Simulation summary

r2SCAN+rVV10 shifted to the HSE06 gap predicts that Cs$_{3}$PdCl$_{7}$ (P4/mbm, #127) has a RI (long-wavelength limit) of 1.96, an optical permittivity ε$_{opt}$ of 3.84, a refractive index at 589 nm of 2.15, an optical birefringence (λ → ∞) of 0.044, an optical birefringence at 589 nm of 0.087 and an absorption threshold for vertical transitions at α = 1 μm⁻¹ of 2.25 eV.

r2SCAN+SOC gives hole transport in Hf(AsO$_{4}$)F (C2/m, #12) (remark: The holes are so heavy that they may hop rather than move in bands, which the calculation assumes) a Seebeck coefficient α for a doping density of 1e+18/cm³ at 900 K of 868 μV K⁻¹, a Seebeck coefficient α for a doping density of 1e+19/cm³ at 900 K of 670 μV K⁻¹, a Seebeck coefficient α for a doping density of 1e+20/cm³ at 900 K of 472 μV K⁻¹ and a Seebeck coefficient α for a doping density of 1e+21/cm³ at 900 K of 273 μV K⁻¹.

r2SCAN predicts that Cu$_{5}$GaP (P4/mmm, #123) has an average volume per atom of 13 Å³ per atom.

r2SCAN predicts that AcTaO$_{4}$ (Pnma, #62) has an E$_{form}$ of -3.5 eV atom⁻¹.

r2SCAN predicts that YInAl (P$\bar{6}$m2, #187) has a L* (CIELAB colour) of 79, an a* value of -3, a yellowness (b*) of -2 and a CIELAB chroma C* of 3.

r2SCAN predicts that Sr$_{2}$ZnWO$_{6}$ (Fm$\bar{3}$m, #225) has a highest O NQR frequency of 0.365 MHz.

MACE-MPA-0 (machine-learned potential) gives BaNiGe$_{3}$ (I4mm, #107) a Voigt–Reuss–Hill shear modulus of 37.55 GPa, a modulus of elasticity (Hill average) of 94.91 GPa, an elastic stiffness coefficient c$_{11}$ of 120.2 GPa, an elastic stiffness coefficient c$_{12}$ of 42.65 GPa, an elastic stiffness coefficient c$_{13}$ of 40.98 GPa and an elastic stiffness coefficient c$_{33}$ of 113.1 GPa.

PET-OMAD-S (machine-learned potential) predicts that γ-TiCu (P4/nmm) (+4.5% shear strain between [100] and [001]) has a minimum optical phonon frequency ω$_{min}$ at the Γ point (imaginary modes negative) of 165.6 cm-1.

r2SCAN gives BiGa$_{2}$SbO$_{8}$ (Cmmm, #65) a Ga 4p electron count per atom (filled states) of 0.7, a Ga 4p-band center vs. VBM (occupied states) of -3.85 eV, a Sb 5s electron count per atom (filled states) of 0.7, a Sb 5s-band center vs. VBM (occupied states) of -8.38 eV, a Sb 5p electron count per atom (filled states) of 1.1 and a Sb 5p-band center vs. VBM (occupied states) of -4.88 eV.

r2SCAN gives BaHfAu2Ga2 (P-6m2) a Ga-site V$_{zz}$ of 7.16 ×10²¹ V/m², an asymmetry parameter of the electric field gradient at Ga of 0.00, an absolute value of eQV_zz/h at the gallium nucleus of 29.6 MHz and a highest Ga NQR frequency of 14.8 MHz.

r2SCANh predicts that Zn$_{3}$FeSe$_{4}$ (Pmm2, #25) has an E$_{g}$ (r2SCANh) of 2.05 eV and a minimum direct gap minus fundamental gap from r2SCANh of 0.08 eV.

r2SCAN predicts that the (131) surface of TiNb$_{5}$C$_{6}$ (C2/m, #12) has a vacuum work function of 3.6 eV.

HSE06 predicts that a Si$_\text{As}$ center (site 1 of 2) in Ga$_{4}$PAs$_{2}$Sb (Pm, #6) (site fraction 1/8) (remark: doubtful) has an energy of substitution of 1.6 eV.

r2SCAN+rVV10 and r2SCAN gives Sb$_{2}$TeS$_{2}$ (R3m, #160) a highest longitudinal piezoelectric constant e of 4.13 C/m2, a maximum longitudinal piezoelectric strain coefficient of 114 pC/N, a highest shear-mode piezoelectric charge coefficient of 221 pC/N, an abs(d$_{h}$) of 17.6 pC/N, a largest longitudinal open-circuit electric field per unit uniaxial stress of 127 mV m/N and a (k_t²)_max of 8.7 %.

HSE06+SOC gives Nb$_{2}$Rh$_{2}$InSb (I$\bar{4}$2d, #122) an undoped conductivity σ along lattice vector a divided by scattering time τ at 600 K of 0.0020 ×10¹⁸ per Ω m s, an undoped conductivity σ along lattice vector a divided by scattering time τ at 900 K of 0.056 ×10¹⁸ per Ω m s, an intrinsic c-axis conductivity per unit relaxation time (σ$_{c}$/τ) at T = 600 K of 0.00091 ×10¹⁸ per Ω m s and an intrinsic c-axis conductivity per unit relaxation time (σ$_{c}$/τ) at T = 900 K of 0.025 ×10¹⁸ per Ω m s.

r2SCAN gives Fr$_{3}$GaF$_{6}$ (Fm$\bar{3}$m, #225) an E_above_hull of 0.0 meV/atom, a density ρ of 6.48 g cm⁻³ and a formation energy with SOC of -2.982 eV atom⁻¹.

PET-OMat-S (machine-learned potential) predicts that NaLiSe (P4/nmm, #129) has an average volume per atom of 20 Å³ per atom.

r2SCAN+U gives Ba2GdNpO6 (Fm-3m) an absolute value of eQV_zz/h at the gadolinium nucleus of 64.7 MHz, a highest Gd NQR frequency of 32.4 MHz, an O-site V$_{zz}$ of -1.16 ×10²¹ V/m², an asymmetry parameter of the electric field gradient at O of 0.61, an absolute value of eQV_zz/h at the oxygen nucleus of 0.719 MHz and a highest O NQR frequency of 0.203 MHz.

r2SCAN gives Ca4P2O (I4/mmm) a density ρ of 2.61 g cm⁻³, an energy relative to competing phases of -34 meV/atom and a cohesive energy of 4.47 eV atom⁻¹.

HSE06 predicts that Ag$_{3}$AuZn$_{2}$O$_{8}$ (P$\bar{1}$, #2) has a calculated lowest direct bandgap of 2.292 eV.

r2SCAN+rVV10 shifted to the HSE06 gap predicts that Tl$_{2}$Y$_{2}$ZrSe$_{6}$ (C2/m, #12) has a calculated absorption onset energy minus bandgap of 0.70 eV, an absorption threshold for vertical transitions at α = 10 μm⁻¹ of 2.74 eV, an α at 589 nm (direct transitions only) of 0.00 per μm and a theoretical maximum power conversion efficiency of a 0.5 μm thick solar cell from direct absorption of 11.6 %.

r2SCAN with HSE06 band edges predicts that a F$_\text{S}$ center in CuNbS$_{3}$ (Pnma, #62) (Wyckoff position 4c at (0.42, 0.25, 0.67)) (remark: further charges may be stable) has a no. of unpaired electrons for defect charge +1 of 0.00 and a no. of unpaired electrons for defect charge 0 of 1.

r2SCAN+rVV10 gives LiBiMgO4 (P4122) an average volume per atom of 12 Å³ per atom.

r2SCAN+U predicts that Rb$_{2}$FeP$_{2}$O$_{6}$ (C2/m, #12) has an E_above_hull of 41 meV/atom and a density ρ of 4.14 g cm⁻³.

r2SCAN predicts that the 99Ru Mössbauer parameters of Ru$_{2}$InSn (P4/mmm, #123) has a Ru Mössbauer isomer shift with respect to ruthenium metal of -0.78 mm/s, a signed quadrupole coupling constant (QCC) of Ru of -0.01 mm/s, a Ru-site V$_{zz}$ of -0.138 ×10²¹ V/m² and an asymmetry parameter of the electric field gradient at Ru of 0.00.

r2SCAN predicts that KH$_{4}$C$_{2}$PO$_{6}$ (P2$_{1}$, #4) has a Fröhlich α (electrons) of 10.5, a Fröhlich coupling constant α for holes of 12.5 and an averaged LO-phonon energy E$_{LO}$ of 61 meV.

r2SCAN+SOC gives Ag4CdGe2S7 (Cc) (remark: The undoped crystal's own electrons and holes change the coefficient by 10 μV/K or more up to 10¹⁸ per cm³ at 900 K, and the second set's often at heavier doping and lower temperature too. Those values hang on the gap, and on giving electrons and holes the same relaxation time. r2SCAN usually makes a gap too narrow. HSE06 gives these bands a gap of 1.85 eV) a thermoelectric power of the undoped crystal at 900 K of -587 μV K⁻¹.

r2SCAN predicts that CaPtGa (P$\bar{6}$2m, #189) has a density of states at the Fermi level with spin-orbit coupling of 0.46 per eV per atom.

r2SCAN predicts that ZrVMn (Amm2, #38) has a highest spin moment in any atom-centred sphere of 3.00 μB.

vdW-DF3-opt2 predicts that PdAg$_{3}$ (P6$_{3}$/mmc, #194) has an average volume per atom of 17 Å³ per atom.

r2SCAN predicts that Cl substituting for I (2-fold site) in Cs2CaI4 (I4/mmm) (1 in 20) has an energy of substitution of -0.7 eV.

r2SCAN+rVV10 gives ferroelectric orthorhombic HfO$_{2}$ (210) covered by Au (111) (remark: this method failed a lab check: work of separation) an ideal work of separation of 0.929 J m-2.